| Crystal | Space group | Case | Functional | Remark | Result |
|---|---|---|---|---|---|
| high-BaSi2O5 | - | H in an interstitial position, growth conditions giving the lowest defect formation energy | r²SCAN with HSE06 band edges | - | E_f(q = +1, EF = E_VBM) -2.31 eV; E_f(q = -1, EF = E_VBM) 6.48 eV |
| AgHg2BS4 | Pmn21, orthorhombic | S-on-Hg antisite, growth conditions giving the lowest defect formation energy | r²SCAN with HSE06 band edges | further charges may be stable | E_f(q = +3, EF = E_VBM) 0.87 eV; E_f(q = +2, EF = E_VBM) 0.46 eV; E_f(q = +1, EF = E_VBM) 0.70 eV; E_f(q = 0, EF = E_VBM) 1.43 eV |
| clinopyroxene CaZnGe2O6 | C2/c, monoclinic | Ca-on-Zn antisite, growth conditions giving the lowest defect formation energy | r²SCAN with HSE06 band edges | - | E_f(q = 0, EF = E_VBM) 0.43 eV |
| CdI2-type NiO2 | - | N dopant on an O site, Δμ from equilibrium with the host's decomposition products | r²SCAN+rVV10 with HSE06 band edges | - | E_f(q = +1, EF = E_VBM) 3.83 eV; E_f(q = 0, EF = E_VBM) 4.53 eV; E_f(q = -1, EF = E_VBM) 6.18 eV |
| NaPr(SeO4)2 | P-1 | interstitial H, in equilibrium with the phases into which the crystal would decompose | r²SCAN with HSE06 band edges | - | E_f(q = +1, EF = E_VBM) -2.07 eV; E_f(q = 0, EF = E_VBM) 1.79 eV; E_f(q = -1, EF = E_VBM) 4.93 eV |
| Mg2Cd3TeS4 | I-4m2, tetragonal | missing S atom, Wyckoff 4f, x = 0, y = 0.5, z = 0.64, most favourable chemical potentials for this defect | r²SCAN+rVV10 with HSE06 band edges | further charges may be stable | E_f(q = +2, EF = E_VBM) 0.93 eV; E_f(q = +1, EF = E_VBM) 2.15 eV; E_f(q = 0, EF = E_VBM) 1.90 eV; E_f(q = -1, EF = E_VBM) 3.78 eV; E_f(q = -2, EF = E_VBM) 5.92 eV |
| Na5Nd4Si4O16F | I-4, tetragonal | Mg dopant on a Na site, Wyckoff position 8g (0.09, 0.39, 0.48), chemical potential limit giving the lowest defect formation energy | r²SCAN with HSE06 band edges | further charges may be stable | E_f(q = +1, EF = E_VBM) -3.07 eV; E_f(q = -1, EF = E_VBM) 8.93 eV |
| ordered InAs0.5P0.5 | P-4m2, tetragonal | P-on-In antisite, growth conditions giving the lowest defect formation energy | r²SCAN+rVV10 with HSE06 band edges | - | E_f(q = +2, EF = E_VBM) 0.53 eV; E_f(q = +1, EF = E_VBM) 1.17 eV; E_f(q = 0, EF = E_VBM) 1.98 eV; E_f(q = -1, EF = E_VBM) 3.46 eV |
| Sr2TeF2 | I4/mmm, tetragonal | missing Te atom, growth conditions giving the lowest defect formation energy | r²SCAN with HSE06 band edges | further charges may be stable | E_f(q = +2, EF = E_VBM) -3.29 eV; E_f(q = +1, EF = E_VBM) -1.76 eV; E_f(q = 0, EF = E_VBM) 0.51 eV |
| MgGa2GeN4 | I-42m | Ge vacancy, in the growth that favours it most | r²SCAN with HSE06 band edges | further charges may be stable | E_f(q = -2, EF = E_VBM) 12.84 eV; E_f(q = -3, EF = E_VBM) 16.19 eV; E_f(q = -4, EF = E_VBM) 19.95 eV |
| Ag2In2Se3S | C2, monoclinic | Cr dopant on an In site, growth conditions giving the lowest defect formation energy | r²SCAN+rVV10 with HSE06 band edges | - | E_f(q = +2, EF = E_VBM) 1.64 eV; E_f(q = +1, EF = E_VBM) 1.09 eV; E_f(q = 0, EF = E_VBM) 1.58 eV; E_f(q = -1, EF = E_VBM) 2.87 eV; E_f(q = -2, EF = E_VBM) 4.86 eV |
| MgZn7Se8 | F-43m | Al on Mg's site, in the growth that favours it most | r²SCAN with HSE06 band edges | - | E_f(q = +1, EF = E_VBM) -1.80 eV; E_f(q = 0, EF = E_VBM) 0.66 eV |
| AgCuO2 | C2/m | Cu vacancy, in equilibrium with the phases into which the crystal would decompose | r²SCAN with HSE06 band edges | - | E_f(q = +1, EF = E_VBM) 2.81 eV; E_f(q = -1, EF = E_VBM) 3.63 eV; E_f(q = -3, EF = E_VBM) 5.45 eV |
| AgCu2AsS4 | I-42m | Ag on Cu's site, in the growth that favours it most | r²SCAN with HSE06 band edges | - | E_f(q = 0, EF = E_VBM) 0.04 eV |
| tetragonal double perovskite Sr2GaSbO6 | - | Ho dopant on a Sr site, growth conditions giving the lowest defect formation energy | r²SCAN with HSE06 band edges | - | E_f(q = +1, EF = E_VBM) -1.41 eV; E_f(q = 0, EF = E_VBM) 1.81 eV |
| MgCd2Te3 | Cc, monoclinic | Cd-on-Mg antisite, growth conditions giving the lowest defect formation energy | r²SCAN+rVV10 with HSE06 band edges | - | E_f(q = +2, EF = E_VBM) 0.85 eV; E_f(q = 0, EF = E_VBM) -0.02 eV |
| 2H-MoS2 | P63/mmc, hexagonal | W dopant on a Mo site, growth conditions giving the lowest defect formation energy | r²SCAN+rVV10 with HSE06 band edges | further charges may be stable | E_f(q = 0, EF = E_VBM) 0.02 eV |
| Hf2TeS6 | C2/m, monoclinic | Pm dopant on a Te site, growth conditions giving the lowest defect formation energy | r²SCAN+rVV10 with HSE06 band edges | further charges may be stable | E_f(q = +1, EF = E_VBM) 0.88 eV; E_f(q = -1, EF = E_VBM) 1.41 eV |
| zinc blende Ge0.5Si0.5 | - | Si-on-Ge antisite, growth conditions giving the lowest defect formation energy | r²SCAN with HSE06 band edges | - | E_f(q = 0, EF = E_VBM) -0.01 eV |
| BeAl2SiN4 | I-42m | Si vacancy, in the growth that favours it most | r²SCAN with HSE06 band edges | - | E_f(q = +4, EF = E_VBM) 2.48 eV; E_f(q = +3, EF = E_VBM) 3.46 eV; E_f(q = +2, EF = E_VBM) 4.65 eV; E_f(q = +1, EF = E_VBM) 6.77 eV; E_f(q = -1, EF = E_VBM) 10.58 eV; E_f(q = -2, EF = E_VBM) 13.93 eV |
| Sc2TeO6 | P42/mnm, tetragonal | missing O atom, Wyckoff 4f, x = 0.29, y = 0.29, z = 0, most favourable chemical potentials for this defect | r²SCAN with HSE06 band edges | further charges may be stable | E_f(q = +2, EF = E_VBM) -1.36 eV; E_f(q = +1, EF = E_VBM) 0.46 eV; E_f(q = 0, EF = E_VBM) 2.28 eV |
| Al2Sn(BO3)2F2 | I41/amd | Cl on O's site, site 32i at 0.1 0.13 0.72, in the growth that favours it most | r²SCAN with HSE06 band edges | - | E_f(q = +1, EF = E_VBM) -0.26 eV; E_f(q = 0, EF = E_VBM) 3.40 eV; E_f(q = -1, EF = E_VBM) 7.09 eV; E_f(q = -2, EF = E_VBM) 12.47 eV |
| ordered ZrSe0.5S1.5 | C2/m, monoclinic | N dopant on a S site, most favourable growth environment for this defect, position 4i, (x, y, z) = (0.37, 0, 0.05) | r²SCAN+rVV10 with HSE06 band edges | - | E_f(q = +1, EF = E_VBM) 1.89 eV; E_f(q = 0, EF = E_VBM) 1.75 eV; E_f(q = -1, EF = E_VBM) 1.76 eV |
| V2O3(SeO3)2 | P21/c | interstitial H, in the growth that favours it most | r²SCAN+rVV10 with HSE06 band edges | further charges may be stable | E_f(q = +1, EF = E_VBM) -1.90 eV; E_f(q = 0, EF = E_VBM) 0.50 eV |
| AgCuAl2Se4 | I-42m | Cu vacancy, in the growth that favours it most | r²SCAN with HSE06 band edges | - | E_f(q = 0, EF = E_VBM) 0.34 eV; E_f(q = -1, EF = E_VBM) 0.47 eV |
| MgB2C2 | Cmce, orthorhombic | missing B atom, 8f site at (0, 0.09, 0.22), most favorable growth conditions for the defect | r²SCAN with HSE06 band edges | further charges may be stable | E_f(q = -3, EF = E_VBM) 8.85 eV |
| RhSnS | P21/c, monoclinic | H in an interstitial position, growth conditions giving the lowest defect formation energy | r²SCAN with HSE06 band edges | - | E_f(q = +1, EF = E_VBM) 0.97 eV; E_f(q = 0, EF = E_VBM) 1.49 eV |
| MgGeN2 | I-42d, tetragonal | N self-interstitial, Δμ from equilibrium with the host's decomposition products | r²SCAN with HSE06 band edges | further charges may be stable | E_f(q = +2, EF = E_VBM) 2.43 eV; E_f(q = +1, EF = E_VBM) 3.20 eV; E_f(q = 0, EF = E_VBM) 4.77 eV; E_f(q = -1, EF = E_VBM) 7.61 eV |
| Ca5Bi3F | I4/mcm, tetragonal | O dopant on a Bi site, 8h site at (0.34, 0.84, 0), under the most favorable growth conditions for the defect | r²SCAN+rVV10 with HSE06 band edges | - | E_f(q = +1, EF = E_VBM) 1.94 eV; E_f(q = 0, EF = E_VBM) 2.00 eV; E_f(q = -1, EF = E_VBM) 2.45 eV |
| θ-Al2O3 | C2/m, monoclinic | C dopant on an O site, most favourable growth environment for this defect, position 4i, (x, y, z) = (0.5, 0, 0.76) | r²SCAN with HSE06 band edges | further charges may be stable | E_f(q = -2, EF = E_VBM) 13.72 eV |
| C15H15NSe2 | P-1, triclinic | P dopant on a N site, Δμ from equilibrium with the host's decomposition products | r²SCAN+rVV10 with HSE06 band edges | - | E_f(q = +1, EF = E_VBM) 2.30 eV; E_f(q = 0, EF = E_VBM) 2.42 eV; E_f(q = -1, EF = E_VBM) 5.81 eV; E_f(q = -2, EF = E_VBM) 9.73 eV |
| Sc2O2S | P63/mmc, hexagonal | O self-interstitial, growth conditions giving the lowest defect formation energy | r²SCAN with HSE06 band edges | further charges may be stable | E_f(q = 0, EF = E_VBM) 2.38 eV; E_f(q = -2, EF = E_VBM) 5.02 eV |